DFT results

Calculations on K$_3$NaW$_2$O$_8$ (space group C2/c) with DFT (r2SCAN) yield a strongest infrared line of 861 cm-1, a strongest infrared line's intensity of 1050 km/mol, a total infrared intensity of 4840 km/mol and a highest polar longitudinal frequency of 951 cm-1.

Calculations on Sr(IO3)2·H2O (space group C2/c) with DFT (r2SCAN) yield a strongest infrared line of 3588 cm-1, a strongest infrared line's intensity of 1496 km/mol, a total infrared intensity of 6997 km/mol and a highest polar longitudinal frequency of 3606 cm-1.

With r²SCAN+rVV10 and PBEsol+U, we obtain for Zn$_4$MnTe$_4$Se (space group I$\bar{4}$) a strongest infrared line of 177 cm-1, a strongest infrared line's intensity of 441 km/mol, a total infrared intensity of 1442 km/mol and a highest polar longitudinal frequency of 220 cm-1.

With DFT (r2SCAN), we obtain for SrMg2MoN4 (space group Pmn21) a strongest infrared line of 734 cm-1, a strongest infrared line's intensity of 2235 km/mol, a total infrared intensity of 8464 km/mol and a highest polar longitudinal frequency of 905 cm-1.

With DFT (r2SCAN), we obtain for InP$_4$N$_7$ (space group Pmn2$_1$) a strongest infrared line of 1156 cm-1, a strongest infrared line's intensity of 3613 km/mol, a total infrared intensity of 18540 km/mol and a highest polar longitudinal frequency of 1358 cm-1.

With r²SCAN+rVV10 and r²SCAN, we obtain for potassium hexaiodotellurate (space group P2$_1$/c) a strongest infrared line of 150 cm-1, a strongest infrared line's intensity of 223 km/mol, a total infrared intensity of 1045 km/mol and a highest polar longitudinal frequency of 177 cm-1.

Calculations on Ba$_3$Er$_2$Cu$_2$PtO$_{10}$ (space group C2/m) with r²SCAN and HSE06 yield a strongest infrared line of 569 cm-1, a strongest infrared line's intensity of 1860 km/mol, a total infrared intensity of 10914 km/mol and a highest polar longitudinal frequency of 668 cm-1.

With r²SCAN+rVV10 and r²SCAN, we obtain for Au$_2$(SeO$_3$)$_2$(SeO$_4$) (space group Cmc2$_1$) a strongest infrared line of 654 cm-1, a strongest infrared line's intensity of 4049 km/mol, a total infrared intensity of 8790 km/mol and a highest polar longitudinal frequency of 968 cm-1.

Calculations on InAl3N4 (space group Cm) with DFT (r2SCAN) yield a strongest infrared line of 584 cm-1, a strongest infrared line's intensity of 1355 km/mol, a total infrared intensity of 8216 km/mol and a highest polar longitudinal frequency of 851 cm-1.

With r²SCAN and HSE06, we obtain for Gd3ZnAlS7 (space group P63) a strongest infrared line of 237 cm-1, a strongest infrared line's intensity of 1021 km/mol, a total infrared intensity of 5417 km/mol and a highest polar longitudinal frequency of 485 cm-1.

With r²SCAN+rVV10 and r²SCAN, we obtain for osmium trioxide difluoride (space group P2$_1$/c) a strongest infrared line of 993 cm-1, a strongest infrared line's intensity of 321 km/mol, a total infrared intensity of 1491 km/mol and a highest polar longitudinal frequency of 1035 cm-1.

Calculations on monoclinic LiNO2·H2O (space group P2_1/c) with r²SCAN+rVV10 and r²SCAN yield a strongest infrared line of 3365 cm-1, a strongest infrared line's intensity of 1740 km/mol, a total infrared intensity of 5523 km/mol and a highest polar longitudinal frequency of 3473 cm-1.

With DFT (r2SCAN), we obtain for YCuSeS (space group P3m1) a strongest infrared line of 227 cm-1, a strongest infrared line's intensity of 609 km/mol, a total infrared intensity of 1277 km/mol and a highest polar longitudinal frequency of 345 cm-1.

Calculations on AlVF5 (space group Immm) with r²SCAN+U and HSE06 yield a strongest infrared line of 659 cm-1, a strongest infrared line's intensity of 666 km/mol, a total infrared intensity of 2253 km/mol and a highest polar longitudinal frequency of 813 cm-1.

With DFT (r2SCAN), we obtain for NaYS2 (space group R-3m) a strongest infrared line of 200 cm-1, a strongest infrared line's intensity of 1292 km/mol, a total infrared intensity of 1642 km/mol and a highest polar longitudinal frequency of 332 cm-1.

Calculations on Co(SO$_4$)$_2$ (space group C2/m) with r²SCAN+U+rVV10 and HSE06 yield a strongest infrared line of 967 cm-1, a strongest infrared line's intensity of 3133 km/mol, a total infrared intensity of 8941 km/mol and a highest polar longitudinal frequency of 1344 cm-1.

With r²SCAN+rVV10 and r²SCAN, we obtain for Ag$_2$GaAlTe$_4$ (space group I$\bar{4}$) a strongest infrared line of 305 cm-1, a strongest infrared line's intensity of 522 km/mol, a total infrared intensity of 1331 km/mol and a highest polar longitudinal frequency of 316 cm-1.

With DFT (r2SCAN), we obtain for MgS2O7 (space group P-1) a strongest infrared line of 1280 cm-1, a strongest infrared line's intensity of 1062 km/mol, a total infrared intensity of 5623 km/mol and a highest polar longitudinal frequency of 1382 cm-1.

Calculations on Zr2FeNiSb2 (space group R3m) with DFT (r2SCAN) yield a strongest infrared line of 241 cm-1, a strongest infrared line's intensity of 2310 km/mol, a total infrared intensity of 3619 km/mol and a highest polar longitudinal frequency of 302 cm-1.

With DFT (r2SCAN), we obtain for HfZr$_3$O$_8$ (space group P$\bar{1}$) a strongest infrared line of 312 cm-1, a strongest infrared line's intensity of 2888 km/mol, a total infrared intensity of 14438 km/mol and a highest polar longitudinal frequency of 805 cm-1.

With r²SCAN and PBEsol+U, we obtain for marcasite-type nickel diselenide a strongest infrared line of 200 cm-1, a strongest infrared line's intensity of 29.0 km/mol, a total infrared intensity of 76.0 km/mol and a highest polar longitudinal frequency of 207 cm-1.

With r²SCAN+rVV10 and r²SCAN, we obtain for BiAl2Se4 (space group P4/nnc) a strongest infrared line of 354 cm-1, a strongest infrared line's intensity of 1023 km/mol, a total infrared intensity of 2603 km/mol and a highest polar longitudinal frequency of 449 cm-1.

With r²SCAN+rVV10 and r²SCAN, we obtain for MgCdSeS (space group P3m1) a strongest infrared line of 286 cm-1, a strongest infrared line's intensity of 397 km/mol, a total infrared intensity of 1123 km/mol and a highest polar longitudinal frequency of 385 cm-1.

Calculations on barium magnesium tantalate (space group P$\bar{3}$m1) with DFT (r2SCAN) yield a strongest infrared line of 212 cm-1, a strongest infrared line's intensity of 6434 km/mol, a total infrared intensity of 15901 km/mol and a highest polar longitudinal frequency of 813 cm-1.

Calculations on BaAl$_4$O$_7$ (space group C2/c) with DFT (r2SCAN) yield a strongest infrared line of 742 cm-1, a strongest infrared line's intensity of 1239 km/mol, a total infrared intensity of 7610 km/mol and a highest polar longitudinal frequency of 1019 cm-1.

With DFT (r2SCAN), we obtain for Na2PtO2 (space group Immm) a strongest infrared line of 499 cm-1, a strongest infrared line's intensity of 1138 km/mol, a total infrared intensity of 1861 km/mol and a highest polar longitudinal frequency of 643 cm-1.

With DFT (r2SCAN), we obtain for zinc selenide (space group R3m) a strongest infrared line of 206 cm-1, a strongest infrared line's intensity of 130 km/mol, a total infrared intensity of 338 km/mol and a highest polar longitudinal frequency of 249 cm-1. In the lab, ZnSe (phase not stated) shows a zone-centre LO phonon of 31.7 meV (90 to 250 K).

Calculations on CaCoN$_3$ (space group C2/m) with r²SCAN and HSE06 yield a strongest infrared line of 1847 cm-1, a strongest infrared line's intensity of 7873 km/mol, a total infrared intensity of 9274 km/mol and a highest polar longitudinal frequency of 1972 cm-1.

With DFT (r2SCAN), we obtain for Y$_3$Ga$_5$SiO$_{14}$ (space group P3) a strongest infrared line of 883 cm-1, a strongest infrared line's intensity of 1326 km/mol, a total infrared intensity of 16102 km/mol and a highest polar longitudinal frequency of 969 cm-1.

With r²SCAN+U and HSE06, we obtain for Sc$_2$HfVO$_6$ (space group R3) a strongest infrared line of 418 cm-1, a strongest infrared line's intensity of 2729 km/mol, a total infrared intensity of 9909 km/mol and a highest polar longitudinal frequency of 711 cm-1.

Calculations on yellow-phase cesium tin iodide (space group Pnma) with r²SCAN+rVV10 and r²SCAN yield a strongest infrared line of 43 cm-1, a strongest infrared line's intensity of 228 km/mol, a total infrared intensity of 585 km/mol and a highest polar longitudinal frequency of 143 cm-1.

With r²SCAN+rVV10 and r²SCAN, we obtain for gypsum (CaSO$_4$·2H$_2$O) a strongest infrared line of 3628 cm-1, a strongest infrared line's intensity of 2466 km/mol, a total infrared intensity of 9419 km/mol and a highest polar longitudinal frequency of 3688 cm-1.